Computed values

- trigonal CdCu2SiO4 in P-3m1, #164: PBE magnetic moment per formula unit 0.45 μB
- orthorhombic Ni4CoAs2 in Pnnm, #58: r2SCAN total spin moment 0.00 μB/formula unit
- monoclinic NaBaCd2GeBi in P21/m, #11: r2SCAN+rVV10 net magnetic moment 0.00 μB per formula unit
- orthorhombic Y2Ge in Pnma, #62: r2SCAN+rVV10 total magnetic moment per formula unit 1.85 μB
- Ti6N5 in C2/m: PBEsol magnetic moment 0.00 μB per formula unit
- hexagonal In2PdLa6 in P-62m, #189: r2SCAN total magnetic moment per formula unit 1.23 μB
- monoclinic BiAg2IO6 in C2/m, #12: r2SCAN+rVV10 total magnetic moment 0.00 μB/formula unit
- rhombohedral Cu3PtCo3 in R3m, #160: PBEsol (remark: another spin order may be lower) net magnetic moment 5.03 μB/formula unit
- tetragonal InRh2U2 in P4/mbm, #127: PBEsol+SOC (remark: doubtful; other calculations of this phase find no net moment) magnetic moment 1.92 μB/formula unit
- cubic Cd3Tm in Pm-3m, #221: HSE06 (remark: another spin order may be lower) magnetic moment per formula unit 1.12 μB
- tetragonal NpPSe in P4/nmm, #129: PBEsol (remark: another spin order may be lower) total magnetic moment 3.40 μB/formula unit
- monoclinic SrSb2 in P21/m, #11: r2SCAN+rVV10 magnetic moment 0.00 μB per formula unit
- tetragonal GaRu3 in P4/mmm, #123: r2SCAN magnetic moment 0.00 μB per formula unit
- orthorhombic AlSc2B2 in Cmmm, #65: r2SCAN net magnetic moment 0.00 μB/formula unit
- monoclinic Au10MgRb3 in P2/m, #10: r2SCAN magnetic moment per formula unit 0.00 μB
- Li2In3 in I4/mmm: r2SCAN total magnetic moment 0.00 μB/formula unit